* NbGe in #198: r2SCAN conventional cell volume (Z = 4) 135.4 Å³
* NaTl(SeO$_4$)$_2$ in #12: r2SCAN cell volume 353.0 Å³, number of formula units Z 2
* SrMnPt in Imma: SevenNet-0 (machine-learned potential) (remark: not the ground state) conventional cell volume (Z = 4) 256.1 Å³
* SnSbP in #8: r2SCAN+rVV10 unit-cell volume (12 atoms) 321.8 Å³, volume per atom 26.82 Å³
* AgCu2Sn in F-43m: revPBE cell volume (16 atoms) 270.7 Å³
* CrB-type TaB: r2SCAN volume of the unit cell 89.82 Å³, number of atoms in the cell 8
* Al$_4$CO$_4$ in #36: r2SCAN+D3(BJ)-ATM cell volume 442.5 Å³, number of formula units Z 4
* BeCN$_2$ in #131: PBE volume of the conventional unit cell (Z = 2) 114.8 Å³
* Ta$_6$MoMn$_5$ in #65: r2SCAN unit cell volume (24 atoms) 349.4 Å³
* Mg$_4$InO$_4$N in #87: HSE06 cell volume V (20 atoms) 202.4 Å³
* CoNi$_4$Si$_{10}$ in #87: r2SCAN unit cell volume 383.4 Å³, number of atoms in the cell 30
* rock-salt CaS in Fm-3m: r2SCAN unit cell volume (8 atoms) 184.8 Å³
* alpha-La$_2$S$_3$: rev-vdW-DF2 volume of the unit cell (20 atoms) 494.0 Å³, volume per atom 24.70 Å³
* MgIn$_2$Se$_4$ in #111: PBEsol+D3(BJ) unit cell volume 188.5 Å³, number of atoms in the cell 7
* sulvanite-type Cu$_3$TaS$_4$: r2SCAN conventional cell volume 165.8 Å³, number of atoms in the cell 8
* MgHg$_3$Ir$_2$Cu$_6$ in #160: PBEsol cell volume V (hexagonal axes) 530.9 Å³, number of formula units Z 3
* Hf$_2$Nb$_2$CN$_3$ in #47: r2SCAN conventional cell volume (8 atoms) 90.90 Å³
* Nb$_4$O$_5$ in #137: r2SCAN+rVV10 conventional cell volume 212.0 Å³, number of formula units Z 2
* GdScO2 in R-3m: r2SCAN cell volume V (hexagonal axes) 208.7 Å³, number of atoms in the cell 12
* Cu11Au7Si2 in Cm: r2SCAN unit-cell volume (40 atoms) 549.6 Å³
* TlNbO$_2$F$_2$ in #8: r2SCAN+rVV10 volume of the conventional unit cell 380.9 Å³, number of formula units Z 4
* B2 NiMn: r2SCAN+rVV10 cell volume V 24.62 Å³, number of formula units Z 1
* MnP-type IrSi: B3LYP cell volume V 117.8 Å³, number of formula units Z 4
* Nb$_2$TiHfO$_8$ in #47: PET-OMat-S (machine-learned potential) cell volume V 144.8 Å³, number of atoms in the cell 12
* Ti$_5$GaAl$_4$ in #123: LDA unit cell volume 152.2 Å³, number of formula units Z 1
* Y$_6$C$_3$Br$_4$Cl$_2$ in #2: PET-MAD-S 1.6+D3(BJ) (machine-learned potential) volume of the unit cell (Z = 1) 347.8 Å³
* Y$_2$PtIn$_3$ in #25: r2SCAN unit cell volume 143.8 Å³, number of formula units Z 1
* LaYBiO$_2$ in #12: r2SCAN+rVV10 volume of the unit cell 864.8 Å³, number of formula units Z 8
* VRe$_8$ in #139: PBEsol unit cell volume 260.2 Å³, number of formula units Z 2
* Cu$_2$CdPbS$_2$Se$_2$ in #5: PET-MAD-S 1.6 (machine-learned potential) cell volume (Z = 2) 378.4 Å³
* Ti4Co3Cu in Pmmm: PET-OMat-S (machine-learned potential) cell volume V 107.9 Å³, number of atoms in the cell 8, volume per atom 13.49 Å³
* Ba3Sn2 in P43212: LDA volume of the conventional unit cell 735.3 Å³, number of formula units Z 4, volume per atom 36.76 Å³